Calculated properties

formula, symmetry, theory, specific isochoric heat capacity c_v at T = 298 K [kJ/(kg K)]
molysite (FeCl3), R-3, r2SCAN+U+rVV10, 0.568